Within DFT-r2SCAN, the (112) surface of HfGaAlGe (space group I-4m2) is found to have a work function of 4.37 eV.

Within PET-OMat-S (machine-learned potential), cubic KSrP (space group No. 216) is found to have an average volume per atom of 34.3 Å3/atom.

Within r2SCAN+rVV10, orthorhombic KGaOS (space group No. 63) is found to have a magnetic moment per atom of 0.00 Bohr magnetons per atom.

Na3Sm3HfS8 (space group R-3m) was studied in r2SCAN shifted to the HSE06 gap, where its n(0) equals 2.28, its optical permittivity ε_opt equals 5.19, its 589 nm refractive index equals 2.41, its Δn (long-wavelength limit) equals 0.176, its Δn(589 nm) equals 0.225 and its Abbe value equals 12.

Y2FeSn4 (space group Amm2) was studied in DFT-r2SCAN, where its plasma frequency equals 2.14 eV, its rms electron group velocity at E_F equals 3.18 ×10⁵ m/s, its product of resistivity and mean free path equals 36.6 ×10⁻¹⁶ Ω m², its lowest plasma frequency ω_p equals 1.32 eV, its maximum plasma frequency equals 3.00 eV and its electrical resistivity times electron mean free path (ρ·λ) for transport along the best axis equals 19.7 ×10⁻¹⁶ Ω m².

Within DFT-r2SCAN, the (110) surface plane of orthorhombic Dy2ZrS5 (space group No. 62) (outermost layer S, subsurface 2 S) (remark: 4f levels left out) is found to have an azimuthally averaged tensile surface stress of 1.4 N/m.

Within DFT-HSE06, the Sc vacancy (V_Sc) in monoclinic ordered Sc0.125Ga0.875N (space group No. 8) is found to have a full width at half maximum of the emission band at 300 K for hole capture at charge -1 of 0.42 eV.

Within r2SCAN+rVV10, CuGaGeTe4 (space group I-4) is found to have an E_f of -0.21 eV per atom.

tetragonal Sr2Au7Sb (space group No. 115) was studied in DFT-r2SCAN, where its average volume per atom equals 23.3 Å3/atom.

Ti2SiGeO8 (space group I-4m2) was studied in DFT-PBEsol, where its electron band mass equals 3.79 m0.

Within DFT-r2SCAN, tetragonal Y5Al3 (space group No. 140) is found to have an avg. Bader charge (Y) of 1.26 e and an avg. Bader charge (Al) of -2.10 e.

Within DFT-r2SCAN, tetragonal AgCd2GaO4 (space group No. 121) (temperature: 300 K) is found to have a median mean free path of heat carriers of 3.0 nm, a median heat-carrier speed of 1.5 km/s and a median lifetime of heat-carrying phonons of 2.0 ps.

Within r2SCAN+rVV10, tetragonal ordered InTe0.5Se0.5 (space group No. 141) is found to have a plasma frequency of 5.65 eV, an rms electron group velocity at E_F of 8.63 ×10⁵ m/s, a product of resistivity and mean free path of 14.5 ×10⁻¹⁶ Ω m², a lowest plasma frequency ω_p of 5.41 eV, a maximum plasma frequency of 6.10 eV and an electrical resistivity times electron mean free path (ρ·λ) for transport along the best axis of 13.5 ×10⁻¹⁶ Ω m².

Within r2SCAN+rVV10, tetragonal ordered Mg0.5Zn0.5Se (space group No. 122) is found to have a F_vib(50 K) of 32 meV per atom, a F_vib(100 K) of 27 meV per atom, a F_vib(200 K) of 8 meV per atom, a F_vib(298 K) of -23 meV per atom, a F_vib(600 K) of -159 meV per atom and a F_vib(1000 K) of -398 meV per atom.

wurtzite ZnS was studied in DFT-r2SCAN, where its (∂E_g/∂T)_V at 300 K equals -0.46 meV/K, its explicit (electron-phonon) part of the zero-point shift of E_g equals -103 meV and its vibrational correction to the static bandgap at 300 K without lattice expansion equals -196 meV.

PdPt3Se8 (space group R-3m) was studied in HSE06+SOC, where its thermopower S (undoped, T = 300 K) equals -90 μV/K, its thermopower S (undoped, T = 600 K) equals -71 μV/K and its thermopower S (undoped, T = 900 K) equals -60 μV/K.

tetragonal YFe2SiB (space group No. 107) was studied in DFT-r2SCAN, where its average iron spin moment with its induced spin polarisation included equals 1.82 μB.

monoclinic Ti2TaVC2 (space group No. 8) was studied in PET-OMat-S (machine-learned potential), where its lowest optical phonon frequency at Γ (imaginary shown as negative) equals 158.6 cm-1.

Within r2SCAN+SOC, monoclinic Na2CuMnO4 (space group No. 10) is found to have a MAE/V of 1.04 MJ/m³ and a magneto-crystalline anisotropy energy E_MCA of 0.57 meV per magnetic atom.

tetragonal PbTiO3 was studied in DFT-HSE06, where its computed electronic band gap equals 2.93 eV.

Within r2SCAN+rVV10, orthorhombic Rb2NaAgBr4 (space group No. 74) is found to have a ΔE(VB1–VB2) of 0.03 eV.

tetragonal Zr2Ni9Ga (space group No. 123) was studied in DFT-r2SCAN, where its elastic shear modulus equals 86.2 GPa, its Young's modulus E equals 225 GPa, its Poisson's ratio (μ) equals 0.30, its calculated density equals 8.84 g/cm^3, its B equals 192 GPa and its A^U equals 0.53.

tetragonal Ca4Cd3In (space group No. 139) was studied in DFT-r2SCAN, where its Ca 3d contribution to N(E_F) in states per eV per Ca atom equals 0.49, its Cd 4d contribution to N(E_F) in states per eV per Cd atom equals 0.007, its In 5s contribution to N(E_F) in states per eV per In atom equals 0.022 and its In 5p contribution to N(E_F) in states per eV per In atom equals 0.74.

Within DFT-r2SCAN, hexagonal Zr5CuSn3 (space group No. 193) is found to have a Zr 4d contribution to N(E_F) in states per eV per Zr atom of 1.15, a Cu 3d contribution to N(E_F) in states per eV per Cu atom of 0.11, a Sn 5s contribution to N(E_F) in states per eV per Sn atom of 0.012 and a Sn 5p contribution to N(E_F) in states per eV per Sn atom of 0.11.